the interface between Zr5Si3 and Ge (110) was studied in r2SCAN, where its interface energy equals 0.0846 J/m².
Within r2SCAN, Cr on Ga2AsSb(110) is found to have an interface energy of 1.57 J/m².
the interface between Os and InGaAs2 (001) was studied in r2SCAN, where its interface energy equals 1.83 J/m².
Within r2SCAN, the interface between ZrNi2Si2 and Cd2SeTe (001) is found to have an interface energy of 1.07 J/m².
the interface between Tl and ZnTe (001) was studied in r2SCAN, where its interface energy equals 0.184 J/m².